First-principles data

Ba2AgZn3Bi4 (P-4m2) by r2SCAN+rVV10 => mean interband ε2 from 800 to 2500 nm 13
Zr3PdAu2Al3 (P-62m) by r2SCAN meta-GGA => mean interband ε2 from 800 to 2500 nm 35
GdAg2Si2 (I4/mmm, #139) by r2SCAN meta-GGA => mean interband ε2 from 800 to 2500 nm 27
Pd5Ag5Au2 (C2/m, #12) by r2SCAN meta-GGA => mean interband ε2 from 800 to 2500 nm 27
Hf3SnC (Cmcm, #63) by r2SCAN meta-GGA => mean interband ε2 from 800 to 2500 nm 23
V2Ru (Cmcm, #63) by r2SCAN meta-GGA => mean interband ε2 from 800 to 2500 nm 47
EuZn2Si2 (I4/mmm, #139) by r2SCAN meta-GGA => mean interband ε2 from 800 to 2500 nm 21
ZrGe (Pnma, #62) by r2SCAN meta-GGA => mean interband ε2 from 800 to 2500 nm 41
Ti3NiRh2GaAl2 (Amm2, #38) by r2SCAN meta-GGA => mean interband ε2 from 800 to 2500 nm 41
SrAg2SnGe (I4mm, #107) by r2SCAN meta-GGA => mean interband ε2 from 800 to 2500 nm 14
La2Ni3PdGe4 (P-4m2, #115) by r2SCAN meta-GGA => mean interband ε2 from 800 to 2500 nm 32
ScRuSn (P4/nmm) by r2SCAN meta-GGA => mean interband ε2 from 800 to 2500 nm 16
Pt4GaSi3 (Pm, #6) by r2SCAN meta-GGA => mean interband ε2 from 800 to 2500 nm 8.6
YIn2 (P6/mmm, #191) by r2SCAN meta-GGA => mean interband ε2 from 800 to 2500 nm 33
HfGeSe (P4/nmm) by r2SCAN meta-GGA => mean interband ε2 from 800 to 2500 nm 11
FeAl6 (Cmcm) by r2SCAN meta-GGA => mean interband ε2 from 800 to 2500 nm 41
Ca2Au4ZnSn3 (P-4m2, #115) by r2SCAN meta-GGA => mean interband ε2 from 800 to 2500 nm 29
Sr2PdAs3 (Fmmm, #69) by r2SCAN+rVV10 => mean interband ε2 from 800 to 2500 nm 11
Cu2Au6Al (P42/mnm) by r2SCAN meta-GGA => mean interband ε2 from 800 to 2500 nm 35